Simulation summary

[HSE06] B3 BeS: calculated least direct gap = 6.80 eV
[HSE06] CaIn2Se4 (space group Fd-3m): calculated least direct gap = 1.84 eV